First-principles data

Compound, Symmetry, Method, Nearest-neighbour Pa–Se distance [Å], Nearest-neighbour Li–Se distance [Å], Nearest-neighbour Tl–Se distance [Å]
LiTl4Pa3Se8, R-3m, r2SCAN+rVV10, 2.86, 2.89, 3.27